Calculated properties

[LDA] ordered CdS0.5Te0.5 in P3m1: conventional cell volume = 334.0 Å³, number of atoms in the cell = 12, volume per atom = 27.83 Å³
[HSE06] Rb2SiAs2 in Ibam: conventional cell volume = 654.4 Å³, number of formula units Z = 4, volume per atom = 32.72 Å³
[r2SCAN] NiZr6N3 in P21/m: conventional cell volume = 309.4 Å³, number of formula units Z = 2
[r2SCAN] CsFe(CO3)2 in I-42d: conventional cell volume = 642.0 Å³, number of atoms in the cell = 40
[r2SCAN] SbPO4 in Cmcm: conventional cell volume = 333.0 Å³, number of atoms in the cell = 24
[LAK] ordered Sn0.25Ge0.125Si0.625 in P3m1: conventional cell volume = 197.7 Å³, number of atoms in the cell = 8
[PET-MAD-S 1.6 (machine-learned potential)] HfPbGe2O8 in Cmm2: conventional cell volume (Z = 2) = 268.9 Å³
[HSEsol] TaW in Cmme: conventional cell volume = 131.8 Å³, number of atoms in the cell = 8